formula & space group & method & E_above_hull [meV/atom] & cohesive energy E$_{c}$ [eV atom⁻¹] & mass density [g/cm3] \\
\hline
YAgS2 & P2/m & r2SCAN & 13 & 4.78 & 4.64 \\